DFT results

We ran PET-OMat-S+D3(BJ) (machine-learned potential) on an isolated sheet of 3R-molybdenum disulphide (space group R3m) (2-layer-thick film) and found that its cleaving energy is 0.5 J m-2. When an isolated sheet of trigonal HgSnSe3 (space group P3m1) (1 monolayer) is calculated with PBE+D3(BJ), the cleaving energy is 0.4 J m-2. When an isolated sheet of rhombohedral InGaSeTe (space group R3m) (3-layer-thick film) is calculated with MACE-MPA-0+D3(BJ) (machine-learned potential), the cleaving energy is 0.4 J m-2. When an isolated sheet of monoclinic Mo3SSe3Te2 (space group Cm) (1 monolayer) is calculated with PBE+D3(BJ), the cleaving energy is 0.5 J m-2.